Task: estimate the CCSD(T) embedded in RPA+ result for interstitial B (B$_{i}$) diffusion in titanium dioxide (anatase, q = +3) (remark: this method missed its lab check).
Answer: migration barrier (in all three dimensions) 1.35 eV

Task: estimate the r2SCAN meta-GGA result for tetragonal MgTi$_{4}$Rh$_{5}$ [P4/mmm].
Answer: nearest neighbours (Ti–Rh) 2.60 Å and nearest neighbours (Mg–Rh) 2.76 Å

Q: What does r2SCAN meta-GGA give for orthorhombic K$_{2}$SbO$_{2}$(PO$_{4}$) [Pnma]?
A: The shear modulus is 14.4 GPa, the Young's modulus is 39.1 GPa, the Poisson ratio is 0.36, the density is 3.54 g/cm³, the hydrostatic bulk modulus is 41.1 GPa and the universal anisotropy index is 34.
Experiment gives it a density of 3.5 g/cm³ (orthorhombic, directly measured density).

Q: What does r2SCAN meta-GGA give for tetragonal Mn$_{3}$Pd$_{4}$Ge [I4/mmm]?
A: The net magnetic moment is 0.57 μB per atom.

Task: estimate the r2SCAN meta-GGA result for orthorhombic SrZnIn$_{2}$ [Cmcm].
Answer: bulk modulus 44 GPa

Q: What does r2SCAN meta-GGA give for tetragonal CaZrIr$_{2}$Al [I-4m2] (remark: metallic, and in good metals electrons carry most of the heat)?
A: The electronic thermal conductivity by Wiedemann Franz at 300 K is 22 W/(m K), the bulk over shear modulus is 3.71, the longitudinal sound speed is 4.40 km/s, the transverse sound speed is 1.96 km/s, the mean sound speed is 2.21 km/s, the Debye temperature is 241 K and the minimum lattice thermal conductivity is 0.62 W/(m K).

Q: What does r2SCAN meta-GGA give for luzonite (Cu$_{3}$AsS$_{4}$) (uniaxial strain ε = +2% along [100])?
A: The lowest optical phonon at the zone centre (negative if imaginary) is 72.72 cm⁻¹.

Q: What does r2SCAN+rVV10 shifted to the HSE06 gap give for cubic Cs$_{2}$AgScBr$_{6}$ [Fm-3m]?
A: The refractive index at long wavelengths is 1.90, the electronic permittivity is 3.60, the refractive index at 589 nm is 1.95, the Abbe number is 23, the onset of direct absorption at 1 per μm is 4.30 eV and the theoretical onset above band gap is 0.17 eV.

Q: What does an optimally tuned hybrid with spin-orbit coupling give for orthorhombic Cs$_{2}$CuNbSe$_{4}$ [Fddd] (r2SCAN+rVV10 optimized structure)?
A: The theoretical band gap is 3.19 eV.

Task: estimate the r2SCAN meta-GGA result for tetragonal YbCu$_{2}$Ge$_{2}$ [I4/mmm].
Answer: states at Fermi level with spin-orbit coupling 0.87 per eV per atom

Task: estimate the r2SCAN+U result for monoclinic Ba$_{2}$Co(BO$_{3}$)$_{2}$ [C2/m] (calculated at 600 K).
Answer: median free path (heat carriers) 3.0 nm, median speed (heat carriers) 2.3 km/s and median lifetime (heat carriers) 1.3 ps

Task: estimate the r2SCAN meta-GGA result for Y3BiO6 [R-3] (remark: without LO-TO splitting).
Answer: highest zone-center phonon frequency 576 cm⁻¹

Task: estimate the DFT (PBEsol) result for monoclinic Ti$_{2}$TaW$_{5}$ [C2/m].
Answer: formation energy -0.05 eV per atom

Task: estimate the r2SCAN+U on a learned potential's paths result for vacancy-mediated La self-diffusion in monoclinic perovskite lanthanum vanadite (ion charge: 3, path: the easiest that leads in all three directions).
Answer: migration barrier in all three directions 3.23 eV

Task: estimate the r2SCAN meta-GGA result for monoclinic Ca$_{2}$LaInSe$_{3}$S [Pm].
Answer: shear modulus (Hill average) 23.80 GPa, Young's modulus (Hill average) 61.14 GPa, energy of mixing from Ca2LaInSe4 and Ca2LaInS4 in the P2/m structure 2.092 meV/atom, Poisson's ratio (Hill average) 0.284, longitudinal speed of sound in a polycrystal 4.191 km/s and transverse speed of sound in a polycrystal 2.301 km/s

Task: estimate the HSE06 hybrid DFT result for LuCuZnAs2 [Pnma].
Answer: theoretical least direct gap 0.44 eV

Q: What does r2SCAN+rVV10 give for tetragonal Rb$_{2}$Ca$_{2}$BiP [P4mm]?
A: The mean electron effective mass is 0.24 electron masses.

Q: What does r2SCAN meta-GGA give for cubic Ho$_{3}$Au$_{3}$Sb$_{4}$ [I-43d]?
A: The mean phonon frequency (Ho) is 87 cm-1, the mean phonon frequency (Au) is 90 cm-1 and the mean phonon frequency (Sb) is 122 cm-1.

Q: What does r2SCAN+rVV10 give for monoclinic InSb$_{2}$Se [P2$_{1}$/m]?
A: The field gradient Vzz (In) is 8.98 ×10²¹ V/m², the field gradient's asymmetry (In) is 0.33, the quadrupole coupling size (In) is 168 MHz, the highest NQR line (In) is 27.7 MHz, the field gradient Vzz (Se) is -6.54 ×10²¹ V/m² and the field gradient's asymmetry (Se) is 0.13.

Q: What does HSE06 hybrid DFT give for the Al$_{Ga}$ defect (site 1 of 3) in tetragonal Sr$_{2}$Pd$_{3}$AuGa$_{4}$ [P-4m2] (1/16 substitution)?
A: The density of states within about 0.4 eV of the Fermi level is 0.427 states/eV per atom.

Task: estimate the r2SCAN+rVV10 result for C6H18Cl4P2Re [P21/c].
Answer: effective density of valence states at 300 K 6.6e+20 per cm³, distance to the next valence band of its spin 0.00 eV and distance to the valence top of the other spin 0.76 eV

Task: estimate the r2SCAN meta-GGA result for monoclinic Mg$_{2}$Si$_{5}$N$_{8}$ [P2$_{1}$].
Answer: shear modulus 98 GPa and Young's modulus 236 GPa

Task: estimate the r2SCAN meta-GGA result for monoclinic ordered Na$_{2.5}$Li$_{1.5}$TiS$_{4}$ [C2/c].
Answer: bulk modulus 32 GPa

Task: estimate the r2SCAN meta-GGA result for Ca3Ni2Zn2P4 [P-3m1].
Answer: nearest neighbours (Ni–P) 2.25 Å, nearest neighbours (Zn–P) 2.37 Å, nearest neighbours (Ca–P) 2.90 Å and nearest neighbours (Ca–Ni) 3.05 Å